According to DFT (r2SCAN), BaCoO₂ (P3₁21) has a total magnetic moment per atom of 0.00 μ_B/atom.
According to DFT (r2SCAN), Be2Al6O11 (P21) has a computed volume deformation potential aV of the bandgap of -10.06 eV, a band gap pressure coefficient of 43.1 meV per GPa and a computed volume deformation potential of the minimum direct band gap of -10.06 eV.
At the r²SCAN+rVV10 with HSE06 band edges level, a Ba_Cs center in CsTmZnTe₃ (Cmcm) (in the growth that favours it most) shows a formation energy at the VBM for charge state +1 of -0.39 eV and a formation energy at the VBM for charge state -1 of 3.38 eV.
At the DFT (r2SCAN) level, Eu₂RhPdGa₄ (Amm2) shows a product of resistivity and electron mean free path along the least favourable axis of 17.3 ×10⁻¹⁶ Ω m² and a transport spin polarization Pt of -33 %.
At the r²SCAN+rVV10 level, LaZn(110)/Cs₂O(0001) shows a shortest nearest-neighbor distance across the interface of 3.90 Å and an interface dipole (ID) of 1.48 eV.
At the r²SCAN+rVV10 level, CrIrSe (Cmcm) shows an average DOS within approximately ±0.2 eV of the Fermi level of 0.403 states/eV per atom.
At the DFT (r2SCAN) level, MgZnSi (F4̄3m) shows a plasma frequency of 1.67 eV, an rms electron group velocity at EF of 4.78 ×10⁵ m/s and a figure of merit ρ0λ of 86.2 ×10⁻¹⁶ Ω m².
According to DFT (r2SCAN), TlAg(BF4)2 (R-3) has a V/N of 14.4 Å3/atom.
According to DFT (r2SCAN), Ho₂RuIr₃ (P6₃/mmc) (remark: 4f moments left out) has a total magnetic moment per atom of 0.00 μ_B/atom.
At the Stillinger-Weber (force field) level, Cd₃Hg₃Se₅Te (P3m1) shows a lowest ω_opt(Γ) (< 0 if imaginary) of 24.90 1/cm.
At the DFT (r2SCAN) level, YPd₄Pt (C2/m) shows a CIE L* of 81, a CIE a* of -2, a CIELAB yellow-blue coordinate b* of 5 and a C* of 5.
At the N12 level, ordered Al₀.₂₅In₀.₇₅N (P4̄3m) shows a computed bandgap of 0.66 eV.